According to r²SCAN+rVV10 with HSE06 band edges, interstitial H in Ga3AlSb4 (P-43m) has a ZPL for capture of a valence-band hole (initial charge state 0) of 0.78 eV and a d_FC (hole capture, initial charge state 0) of 1.29 eV.
According to r²SCAN+rVV10 with HSE06 band edges, a Ni atom occupying a Ga lattice site in CaGa2Se4 (I422) has a ZPL (e⁻ capture at q = 0) of 1.68 eV, a reorganization energy for electron capture by the q = 0 defect of 0.51 eV, an avg. phonon energy (e⁻ capture at q = 0) of 15 meV, a Huang–Rhys factor S (lower bound, electron capture, q = 0) of 33.2, a classical NMP barrier (e⁻ capture, initial charge state 0) of 0.67 eV and a peak emission energy E_em for electron capture at charge 0 (if radiative) of 1.17 eV.
At the r²SCAN with HSE06 band edges level, the Cr interstitial in C (Fd-3m) shows a ZPL for capture of a valence-band hole (initial charge state -1) of 3.80 eV, a d_FC (hole capture, initial charge state -1) of 0.14 eV, a ⟨ħω⟩ (h⁺ capture, initial q = -1) of 120 meV, a lower limit on the Huang–Rhys factor for hole capture by a center of charge -1 of 1.1, a classical activation energy for non-radiative capture of a hole by the defect with charge -1 of 24.72 eV and an emission peak energy for radiative hole capture in charge state -1 of 3.66 eV.
According to r²SCAN with HSE06 band edges, an O monovacancy in ordered Sr0.8Ca0.2O (I4/m) (on the 2b lattice site at 0, 0, 0.5) (remark: further charges may be stable) has a ZPL (e⁻ capture at q = +2) of 2.45 eV, a reorganization energy for electron capture by the q = +2 defect of 0.85 eV, an avg. phonon energy (e⁻ capture at q = +2) of 45 meV, a Huang–Rhys factor S (lower bound, electron capture, q = +2) of 18.8, a classical NMP barrier (e⁻ capture, initial charge state +2) of 0.76 eV and a peak emission energy E_em for electron capture at charge +2 (if radiative) of 1.60 eV.
According to r²SCAN with HSE06 band edges, an O atom occupying a P lattice site in Zn2SnSiP4 (I-4) (remark: further charges may be stable) has a ZPL for capture of a valence-band hole (initial charge state -1) of 1.09 eV, a d_FC (hole capture, initial charge state -1) of 0.45 eV, a ⟨ħω⟩ (h⁺ capture, initial q = -1) of 23 meV, a lower limit on the Huang–Rhys factor for hole capture by a center of charge -1 of 19.8, a classical activation energy for non-radiative capture of a hole by the defect with charge -1 of 0.22 eV and an emission peak energy for radiative hole capture in charge state -1 of 0.64 eV.
According to r²SCAN with HSE06 band edges, a Cl atom occupying an O lattice site in Ge(SO3)2 (P2_1/c) (4e Wyckoff site, (x, y, z) = (0.3, 0.72, 0.59)) has a ZPL for capture of a valence-band hole (initial charge state 0) of 2.63 eV, a d_FC (hole capture, initial charge state 0) of 1.42 eV, a ⟨ħω⟩ (h⁺ capture, initial q = 0) of 53 meV, a lower limit on the Huang–Rhys factor for hole capture by a center of charge 0 of 26.9, a classical activation energy for non-radiative capture of a hole by the defect with charge 0 of 0.26 eV and an emission peak energy for radiative hole capture in charge state 0 of 1.21 eV.
At the r²SCAN+rVV10 with HSE06 band edges level, a Te antisite on the Ga site in GaTeCl (Pnnm) shows a ZPL for capture of a valence-band hole (initial charge state -1) of 1.74 eV, a d_FC (hole capture, initial charge state -1) of 0.42 eV, a ⟨ħω⟩ (h⁺ capture, initial q = -1) of 18 meV, an emission peak energy for radiative hole capture in charge state -1 of 1.32 eV and an emission FWHM at room temperature for hole capture in charge state -1 of 0.35 eV.
At the r²SCAN with HSE06 band edges level, interstitial S in monoclinic Cu2SiS3 (Cc) (remark: further charges may be stable) shows a ZPL for capture of a valence-band hole (initial charge state -2) of 1.77 eV, a d_FC (hole capture, initial charge state -2) of 0.26 eV, a ⟨ħω⟩ (h⁺ capture, initial q = -2) of 33 meV, a lower limit on the Huang–Rhys factor for hole capture by a center of charge -2 of 7.8, a classical activation energy for non-radiative capture of a hole by the defect with charge -2 of 2.24 eV and an emission peak energy for radiative hole capture in charge state -2 of 1.52 eV.
According to r²SCAN+rVV10 with HSE06 band edges, a F atom occupying a Te lattice site in MgCd2Te3 (Cc) (4a (0.38, 0.42, 0.13)) has a ZPL (e⁻ capture at q = 0) of 1.22 eV, a reorganization energy for electron capture by the q = 0 defect of 1.44 eV, an avg. phonon energy (e⁻ capture at q = 0) of 8 meV, a Huang–Rhys factor S (lower bound, electron capture, q = 0) of 170.6 and a classical NMP barrier (e⁻ capture, initial charge state 0) of 0.01 eV.
According to r²SCAN+rVV10 with HSE06 band edges, a H monovacancy in C28H22N2O18Sm2 (P-1) (Wyck. 2i, x/a = 0.43, y/b = 0.39, z/c = 0.93) has a ZPL for capture of a valence-band hole (initial charge state -1) of 2.99 eV, a d_FC (hole capture, initial charge state -1) of 0.72 eV, a ⟨ħω⟩ (h⁺ capture, initial q = -1) of 104 meV, a classical activation energy for non-radiative capture of a hole by the defect with charge -1 of 1.77 eV, an emission peak energy for radiative hole capture in charge state -1 of 2.26 eV and an emission FWHM at room temperature for hole capture in charge state -1 of 0.66 eV.
According to r²SCAN+rVV10 with HSE06 band edges, Mg vacancy in MgGeSb2 (I-42d) (remark: further charges may be stable) has a ZPL (e⁻ capture at q = 0) of 0.75 eV and a reorganization energy for electron capture by the q = 0 defect of 0.76 eV.
According to r²SCAN with HSE06 band edges, a N atom occupying an O lattice site in La2Zr2O7 (C2/m) (Wyck. 4i, x/a = 0.44, y/b = 0, z/c = 0.72) has a ZPL (e⁻ capture at q = 0) of 3.58 eV, a reorganization energy for electron capture by the q = 0 defect of 1.25 eV, an avg. phonon energy (e⁻ capture at q = 0) of 51 meV, a Huang–Rhys factor S (lower bound, electron capture, q = 0) of 24.4 and a peak emission energy E_em for electron capture at charge 0 (if radiative) of 2.32 eV.
According to r²SCAN with HSE06 band edges, N on O's site in alpha-Al2O3 (R-3c) (remark: further charges may be stable) has a ZPL (e⁻ capture at q = 0) of 4.94 eV, a reorganization energy for electron capture by the q = 0 defect of 1.38 eV, an avg. phonon energy (e⁻ capture at q = 0) of 82 meV, a Huang–Rhys factor S (lower bound, electron capture, q = 0) of 16.8, a classical NMP barrier (e⁻ capture, initial charge state 0) of 2.30 eV and a peak emission energy E_em for electron capture at charge 0 (if radiative) of 3.56 eV.
According to r²SCAN+rVV10 with HSE06 band edges, a Mn atom occupying an Al lattice site in Al2SiTe (I-42d) (remark: further charges may be stable) has a ZPL (e⁻ capture at q = 0) of 0.80 eV, a reorganization energy for electron capture by the q = 0 defect of 0.20 eV, an avg. phonon energy (e⁻ capture at q = 0) of 33 meV, a Huang–Rhys factor S (lower bound, electron capture, q = 0) of 6.1, a classical NMP barrier (e⁻ capture, initial charge state 0) of 0.45 eV and a peak emission energy E_em for electron capture at charge 0 (if radiative) of 0.60 eV.
At the r²SCAN+rVV10 with HSE06 band edges level, the H interstitial in chalcopyrite-ordered GaSb0.5As0.5 shows a ZPL for capture of a valence-band hole (initial charge state 0) of 0.88 eV, a d_FC (hole capture, initial charge state 0) of 0.33 eV, a ⟨ħω⟩ (h⁺ capture, initial q = 0) of 124 meV, a classical activation energy for non-radiative capture of a hole by the defect with charge 0 of 0.23 eV, an emission peak energy for radiative hole capture in charge state 0 of 0.55 eV and an emission FWHM at room temperature for hole capture in charge state 0 of 0.48 eV.
At the r²SCAN+rVV10 with HSE06 band edges level, a Ce atom occupying a Hf lattice site in HfS2 (P6_3/mmc) shows a ZPL for capture of a valence-band hole (initial charge state -1) of 1.59 eV, a d_FC (hole capture, initial charge state -1) of 0.28 eV, a ⟨ħω⟩ (h⁺ capture, initial q = -1) of 33 meV, a lower limit on the Huang–Rhys factor for hole capture by a center of charge -1 of 8.5, a classical activation energy for non-radiative capture of a hole by the defect with charge -1 of 1.50 eV and an emission peak energy for radiative hole capture in charge state -1 of 1.31 eV.
At the r²SCAN with HSE06 band edges level, Tm on Hf's site in rutile HfO2 (P42/mnm) (remark: further charges may be stable) shows a ZPL (e⁻ capture at q = 0) of 5.06 eV, a reorganization energy for electron capture by the q = 0 defect of 1.28 eV, an avg. phonon energy (e⁻ capture at q = 0) of 48 meV, a Huang–Rhys factor S (lower bound, electron capture, q = 0) of 26.8, a classical NMP barrier (e⁻ capture, initial charge state 0) of 2.81 eV and a peak emission energy E_em for electron capture at charge 0 (if radiative) of 3.79 eV.
At the r²SCAN+rVV10 with HSE06 band edges level, a Sb atom occupying a B lattice site in h-BN (P6_3/mmc) shows a ZPL for capture of a valence-band hole (initial charge state -2) of 4.66 eV, a ⟨ħω⟩ (h⁺ capture, initial q = -2) of 76 meV and an emission FWHM at room temperature for hole capture in charge state -2 of 0.64 eV.
According to r²SCAN+rVV10 with HSE06 band edges, Ce on Mg's site in wurtzite MgSe (P63mc) (remark: further charges may be stable) has a ZPL for capture of a valence-band hole (initial charge state 0) of 3.34 eV, a d_FC (hole capture, initial charge state 0) of 0.33 eV, a ⟨ħω⟩ (h⁺ capture, initial q = 0) of 29 meV, a lower limit on the Huang–Rhys factor for hole capture by a center of charge 0 of 11.6, a classical activation energy for non-radiative capture of a hole by the defect with charge 0 of 6.82 eV and an emission peak energy for radiative hole capture in charge state 0 of 3.01 eV.
At the r²SCAN with HSE06 band edges level, a Fe atom occupying a Mg lattice site in olivine-type MgAl2S4 (remark: further charges may be stable) shows a ZPL (e⁻ capture at q = +1) of 2.73 eV, a reorganization energy for electron capture by the q = +1 defect of 0.36 eV, an avg. phonon energy (e⁻ capture at q = +1) of 45 meV, a Huang–Rhys factor S (lower bound, electron capture, q = +1) of 8.0, a classical NMP barrier (e⁻ capture, initial charge state +1) of 3.94 eV and a peak emission energy E_em for electron capture at charge +1 (if radiative) of 2.37 eV.
According to r²SCAN+rVV10 with HSE06 band edges, a Cs monovacancy in Cs3AsS4 (Pnma) (on the 4c site with fractional coordinates (0.16, 0.25, 0.09)) (remark: further charges may be stable) has a ZPL (e⁻ capture at q = 0) of 2.38 eV, a reorganization energy for electron capture by the q = 0 defect of 0.98 eV, an avg. phonon energy (e⁻ capture at q = 0) of 28 meV, a Huang–Rhys factor S (lower bound, electron capture, q = 0) of 34.4, a classical NMP barrier (e⁻ capture, initial charge state 0) of 0.51 eV and a peak emission energy E_em for electron capture at charge 0 (if radiative) of 1.40 eV.
At the r²SCAN with HSE06 band edges level, K on Ba's site in Ba2LaSbO6 (R-3) shows a ZPL (e⁻ capture at q = 0) of 4.97 eV, a reorganization energy for electron capture by the q = 0 defect of 1.32 eV, an avg. phonon energy (e⁻ capture at q = 0) of 52 meV, a Huang–Rhys factor S (lower bound, electron capture, q = 0) of 25.4, a classical NMP barrier (e⁻ capture, initial charge state 0) of 2.52 eV and a peak emission energy E_em for electron capture at charge 0 (if radiative) of 3.65 eV.
At the r²SCAN with HSE06 band edges level, Rh on Ti's site in rutile TiO2 (P42/mnm) (remark: further charges may be stable) shows a ZPL (e⁻ capture at q = 0) of 2.06 eV, a reorganization energy for electron capture by the q = 0 defect of 0.52 eV, an avg. phonon energy (e⁻ capture at q = 0) of 80 meV, a Huang–Rhys factor S (lower bound, electron capture, q = 0) of 6.5, a classical NMP barrier (e⁻ capture, initial charge state 0) of 1.14 eV and a peak emission energy E_em for electron capture at charge 0 (if radiative) of 1.54 eV.
According to r²SCAN+rVV10 with HSE06 band edges, a Sb antisite on the Al site in ordered Ga0.5Al0.5Sb (R3m) has a ZPL (e⁻ capture at q = +2) of 0.59 eV, a reorganization energy for electron capture by the q = +2 defect of 0.12 eV, an avg. phonon energy (e⁻ capture at q = +2) of 21 meV, a Huang–Rhys factor S (lower bound, electron capture, q = +2) of 5.8, a classical NMP barrier (e⁻ capture, initial charge state +2) of 0.46 eV and a peak emission energy E_em for electron capture at charge +2 (if radiative) of 0.47 eV.
According to r²SCAN with HSE06 band edges, Ag on Cd's site in CdPdF6 (R-3) has a ZPL for capture of a valence-band hole (initial charge state -1) of 2.68 eV, a d_FC (hole capture, initial charge state -1) of 0.40 eV, a ⟨ħω⟩ (h⁺ capture, initial q = -1) of 33 meV, a lower limit on the Huang–Rhys factor for hole capture by a center of charge -1 of 11.9 and an emission peak energy for radiative hole capture in charge state -1 of 2.28 eV.
At the r²SCAN with HSE06 band edges level, a F atom occupying an O lattice site in Ga2Si2O7 (P2_1/c) (4e Wyckoff site, (x, y, z) = (0.3, 0.51, 0.15)) shows a ZPL for capture of a valence-band hole (initial charge state 0) of 4.42 eV, a d_FC (hole capture, initial charge state 0) of 1.75 eV, a ⟨ħω⟩ (h⁺ capture, initial q = 0) of 63 meV, a lower limit on the Huang–Rhys factor for hole capture by a center of charge 0 of 27.8, a classical activation energy for non-radiative capture of a hole by the defect with charge 0 of 1.02 eV and an emission peak energy for radiative hole capture in charge state 0 of 2.67 eV.
At the r²SCAN+rVV10 with HSE06 band edges level, a Te antisite on the Ta site in Ta6O13(TeO3)2 (P6_3/m) shows a ZPL for capture of a valence-band hole (initial charge state -1) of 2.26 eV, a d_FC (hole capture, initial charge state -1) of 0.94 eV, a ⟨ħω⟩ (h⁺ capture, initial q = -1) of 65 meV, a lower limit on the Huang–Rhys factor for hole capture by a center of charge -1 of 14.4, a classical activation energy for non-radiative capture of a hole by the defect with charge -1 of 0.46 eV and an emission peak energy for radiative hole capture in charge state -1 of 1.32 eV.
At the r²SCAN with HSE06 band edges level, a C atom occupying an O lattice site in monoclinic HfMo2O8 (C2/c) (8f site at (0.15, 0.16, 0.94)) (remark: further charges may be stable) shows a ZPL for capture of a valence-band hole (initial charge state +3) of 2.26 eV, a d_FC (hole capture, initial charge state +3) of 1.19 eV, an emission peak energy for radiative hole capture in charge state +3 of 1.08 eV and an emission FWHM at room temperature for hole capture in charge state +3 of 0.80 eV.
According to r²SCAN+rVV10 with HSE06 band edges, a Te monovacancy in As2TeSe2 (C2/m) (remark: further charges may be stable; The perfect crystal gains by a distortion that a defect or a carrier set off in another calculation, so it is probably unstable at 0 K, and these numbers are for the undistorted form; From another starting structure this defect rearranged the whole cell, so a lower form exists, its energies are upper limits, and its levels may be wrong) has a ZPL for capture of a valence-band hole (initial charge state +1) of 0.63 eV, a d_FC (hole capture, initial charge state +1) of 0.65 eV, a ⟨ħω⟩ (h⁺ capture, initial q = +1) of 6 meV, a lower limit on the Huang–Rhys factor for hole capture by a center of charge +1 of 114.4 and a classical activation energy for non-radiative capture of a hole by the defect with charge +1 of 0.00 eV.
At the hybrid DFT (HSE06) level, Be on Si's site in alpha-Si3N4 (P31c) (site 6c at 0.09 0.83 0.29) (remark: further charges may be stable) shows a ZPL (e⁻ capture at q = -1) of 4.49 eV, a reorganization energy for electron capture by the q = -1 defect of 0.94 eV, an avg. phonon energy (e⁻ capture at q = -1) of 94 meV, a Huang–Rhys factor S (lower bound, electron capture, q = -1) of 10.0, a classical NMP barrier (e⁻ capture, initial charge state -1) of 3.35 eV and a peak emission energy E_em for electron capture at charge -1 (if radiative) of 3.55 eV.
According to r²SCAN with HSE06 band edges, a S antisite on the Ge site in olivine-type Mg2GeS4 has a ZPL (e⁻ capture at q = +2) of 1.94 eV, a reorganization energy for electron capture by the q = +2 defect of 1.00 eV, an avg. phonon energy (e⁻ capture at q = +2) of 38 meV, a Huang–Rhys factor S (lower bound, electron capture, q = +2) of 26.4, a classical NMP barrier (e⁻ capture, initial charge state +2) of 0.22 eV and a peak emission energy E_em for electron capture at charge +2 (if radiative) of 0.94 eV.
According to r²SCAN with HSE06 band edges, O vacancy in strontianite (SrCO3) (Pnma) (site 8d at 0.09 0.03 0.82) has a ZPL (e⁻ capture at q = +1) of 3.97 eV, a reorganization energy for electron capture by the q = +1 defect of 1.80 eV, an avg. phonon energy (e⁻ capture at q = +1) of 104 meV, a classical NMP barrier (e⁻ capture, initial charge state +1) of 0.65 eV, a peak emission energy E_em for electron capture at charge +1 (if radiative) of 2.17 eV and a photoluminescence linewidth at room temperature for recombination of a conduction-band electron with the defect in charge state +1 of 1.04 eV.